Simulation summary

Compound	Space group	Theory	Result
CoPt2Ni intermetallic	P2/m, monoclinic	HSE12	volume of the conventional unit cell 55.05 Å³; number of atoms in the cell 4
BaCaPtGa intermetallic	R3m, rhombohedral	r²SCAN	volume of the conventional unit cell (hexagonal axes, 12 atoms) 401.6 Å³